First-principles data

Compound  Space group  Functional  Result
monoclinic CdZn₃SeS₂Te  Cm, monoclinic  Stillinger-Weber (force field)  volume of the conventional unit cell 381.8 Å³; number of atoms in the cell 16
Fe11Ti5O24  P1  r²SCAN+U  volume of the conventional unit cell (Z = 1) 416.4 Å³